With r2SCAN meta-GGA, we obtain for YPdAl (space group P2_1/m) a distance to the convex hull of 21 meV per atom, an energy of cohesion of 4.83 eV per atom, a DOS(EF) of 0.51 per eV per atom, a Sommerfeld constant without mass enhancement of 3.57 mJ/(mol K²) and a crystal density of 6.19 g/cc. With r2SCAN meta-GGA, we obtain for Fe2Pd5Pt2 (space group C2/m) a distance to the convex hull of 25 meV per atom, an energy of cohesion of 4.75 eV per atom, a DOS(EF) of 0.61 per eV per atom, a Sommerfeld constant without mass enhancement of 12.87 mJ/(mol K²), a crystal density of 13.12 g/cc and a ΔHf (incl. SOC) of -0.166 eV per atom. With r2SCAN+rVV10, we obtain for Y3In3ZrTe8 (space group R-3m) a distance to the convex hull of 32 meV per atom, an energy of cohesion of 4.24 eV per atom, a DOS(EF) of 0.07 per eV per atom, a Sommerfeld constant without mass enhancement of 2.7 mJ/(mol K²), a crystal density of 5.63 g/cc and a ΔHf (incl. SOC) of -1.102 eV per atom. Calculations on Y2Ni3 (space group Cmce) with r2SCAN meta-GGA yield a distance to the convex hull of 13 meV per atom, an energy of cohesion of 4.80 eV per atom, a DOS(EF) of 0.64 per eV per atom, a Sommerfeld constant without mass enhancement of 7.55 mJ/(mol K²) and a crystal density of 6.79 g/cc.